- CaAgZnCl5 (C2/c): r2SCAN+rVV10 E_form -1.7 eV atom⁻¹
- triclinic InBi2Te (P-1): LDA (remark: doubtful: it includes the strain energy of another functional's geometry) E_form -0.1 eV atom⁻¹
- Cu4AuSn (C2): TM (remark: doubtful: it includes the strain energy of another functional's geometry) E_form 0.0 eV atom⁻¹
- trigonal CsSnSbBr6 (P312): PBEsol E_form -1.1 eV atom⁻¹
- monoclinic Ag2AlInSe4 (Pm), superlattice with 1/1 periodicity: HSE06 (remark: doubtful: it includes the strain energy of another functional's geometry) E_form -0.6 eV atom⁻¹
- BaCaCuGa (R3m): LDA (remark: doubtful: it includes the strain energy of another functional's geometry) E_form -0.2 eV atom⁻¹
- Nb3BP (Cmcm): r2SCAN E_form -0.8 eV atom⁻¹
- reedmergnerite (NaSi3BO8): r2SCAN0 E_form -2.9 eV atom⁻¹
- Ag2PbInBr8 (P2/m): r2SCAN+rVV10 E_form -0.7 eV atom⁻¹
- cubic Cs2SeBr6 (Fm-3m): r2SCAN+rVV10 E_form -1.1 eV atom⁻¹
- tetragonal TaNiCuSi2 (I-4m2): PBEsol E_form -0.4 eV atom⁻¹
- rhombohedral La3MgFe8 (R3m): r2SCAN E_form 0.2 eV atom⁻¹
- monoclinic AcCrOSe2 (C2/m): r2SCAN E_form -2.1 eV atom⁻¹
- LiPdGa (P-3m1): r2SCAN E_form -0.6 eV atom⁻¹
- monoclinic BaS3 (C2/m): mBEEF E_form -1.0 eV atom⁻¹
- cubic Na2MgIn (F-43m): r2SCAN E_form -0.1 eV atom⁻¹
- alpha-CdSO4: HSEsol E_form -1.5 eV atom⁻¹ [measured: formation enthalpy = -935 kJ/mol (298 K)]
- Lu2MnO2Se2 (P-4m2): r2SCAN E_form -2.6 eV atom⁻¹
- orthorhombic Gd2Te3 (Pnma): r2SCAN+rVV10 E_form -1.6 eV atom⁻¹
- tetragonal Zr6WPt (I4/mmm): HSE06 E_form -0.2 eV atom⁻¹
- LiSrCuO2 (P4122): r2SCAN E_form -1.9 eV atom⁻¹
- monoclinic Rb3Bi3Te2SSe3 (Cm): LDA (remark: doubtful: it includes the strain energy of another functional's geometry) E_form -0.7 eV atom⁻¹
- trigonal Sr3Hf2PbO9 (P-3m1): r2SCAN E_form -3.0 eV atom⁻¹
- tetragonal FePdMn2N (P4/mmm): PBEsol E_form -0.2 eV atom⁻¹
- Ti2Au4Cd3 (P-3m1): HSE06 E_form -0.2 eV atom⁻¹
- CaCuGa (C2/m): r2SCAN E_form -0.4 eV atom⁻¹
- tetragonal CaGd2BeAl2Si2O12 (I41/acd): r2SCAN E_form -3.3 eV atom⁻¹
- V4CrSi3 (I4/mcm): SevenNet-0 (machine-learned potential) E_form -0.6 eV atom⁻¹
- trigonal BaFeIrO6 (P312): r2SCAN+U E_form -1.6 eV atom⁻¹
- cubic Pt3Au (Pm-3m): vdW-DF-cx E_form 0.1 eV atom⁻¹
- monoclinic C16H19NO4 (P21): r2SCAN+rVV10 E_form -0.2 eV atom⁻¹
- tetragonal Al3P2N (I-4m2): WC E_form -0.7 eV atom⁻¹